r2SCAN+rVV10 predicts that KTe2F9 (P-1) has a number of electrons in occupied 3p states per K atom of 6.0, a centre of gravity of the occupied K 3p states with respect to the top of the valence band of -9.97 eV, a number of electrons in occupied 5s states per Te atom of 1.6, a centre of gravity of the occupied Te 5s states with respect to the top of the valence band of -7.40 eV, a number of electrons in occupied 5p states per Te atom of 1.5 and a centre of gravity of the occupied Te 5p states with respect to the top of the valence band of -4.49 eV.
r²SCAN gives InAlAs₂ (001) with an Y₂C overlayer an areal energy density of the interface of -1.87 J m-2.
r2SCAN+rVV10 predicts that C₁₄H₆Br₂S₄ (P2₁/c, No. 14) has a main component Vzz of the EFG tensor at Br of 76.8 ×10²¹ V/m², a ηQ(Br) of 0.06, a modulus of the bromine nuclear quadrupole coupling e²Qq/h of 573 MHz and a highest Br NQR frequency of 287 MHz.
r²SCAN predicts that Pt₃MnSc₂Si₄ (P-4m2, No. 115) has a Sc 3d partial density of states at the Fermi level per eV per Sc atom of 0.62, a Mn 3d partial density of states at the Fermi level per eV per Mn atom of 0.31, a Pt 5d partial density of states at the Fermi level per eV per Pt atom of 0.15 and a Si 3p partial density of states at the Fermi level per eV per Si atom of 0.22.
r²SCAN predicts that Sn₃Pt₄LaBa₂ (P-4m2, No. 115) has a cell volume per atom of 25.6 A^3/atom.
r2SCAN with HSE06 band edges predicts that a Si monovacancy in Ca₄SiN₄ (P2₁/c, No. 14) (in the growth regime where the defect forms most readily) has a defect formation energy at the valence band maximum (q = +4) of 0.62 eV, a defect formation energy at the valence band maximum (q = +3) of 0.98 eV, a defect formation energy at the valence band maximum (q = +2) of 1.66 eV, a defect formation energy at the valence band maximum (q = +1) of 2.94 eV, a defect formation energy at the valence band maximum (q = -1) of 6.00 eV and a defect formation energy at the valence band maximum (q = -2) of 8.12 eV.
r²SCAN gives CaMg₃C₄O₁₂ (R32, No. 155) (remark: signs depend on the cell's orientation) a piezoelectric charge constant (d11) of 4.9 pC/N and a piezoelectric charge constant (d14) of -10.2 pC/N.
SevenNet-0+D3(BJ) (machine-learned potential) gives Al₄O₄I₃Br (Cm, No. 8) (in the unit cell of Sc₄O₄I₃Br) a lowest ω_opt(Γ) (< 0 if imaginary) of -160.6 cm^-1.